With r²SCAN, we obtain for Mo3PdSe8 (R-3) a unit cell volume (hexagonal axes) of 726.8 Å³, a number of atoms in the cell of 36 and a volume per atom of 20.19 Å³.

Calculations on Sc2Ti3N4 (P-3m1, No. 164) with vdW-DF3-opt1 yield a unit cell volume of 99.46 Å³, a number of formula units Z of 1 and a volume per atom of 11.05 Å³.

Calculations on CdZnO2 (Pmc21, No. 26) with PBE yield a unit cell volume of 116.5 Å³ and a number of formula units Z of 2.

Calculations on Y4SeS2 (R-3m, No. 166) with LDA yield a unit cell volume (hexagonal axes) of 472.0 Å³, a number of formula units Z of 3 and a volume per atom of 22.48 Å³.

Calculations on Bi2O2Se (I4/mmm) with MACE-MPA-0 (machine-learned potential) yield a unit cell volume (10 atoms) of 190.6 Å³.

Calculations on RaYbSbH (P4/nmm, No. 129) with r2SCAN+rVV10 yield a unit cell volume of 221.6 Å³, a number of atoms in the cell of 8 and a volume per atom of 27.70 Å³.

With PBE, we obtain for Gd3CrS6 (C2/m, No. 12) a unit cell volume (Z = 2) of 430.0 Å³.

With r²SCAN, we obtain for Zr2RuSb2 (R3m, No. 160) a unit cell volume (hexagonal axes) of 348.6 Å³ and a number of atoms in the cell of 15.

With PBE, we obtain for CsKF2 (P4/mmm, No. 123) a unit cell volume of 99.31 Å³ and a number of atoms in the cell of 4.

With MS-PBEl, we obtain for KNdO2 (R-3m, No. 166) a unit cell volume (hexagonal axes) of 215.6 Å³, a number of atoms in the cell of 12 and a volume per atom of 17.97 Å³.

Calculations on K4MnNb2Te8 (P-1, No. 2) with r2SCAN+rVV10 yield a unit cell volume of 1135 Å³, a number of atoms in the cell of 30 and a volume per atom of 37.82 Å³.

With r²SCAN, we obtain for Zr2TiCu (P4/mmm, No. 123) a unit cell volume of 74.92 Å³ and a number of formula units Z of 1.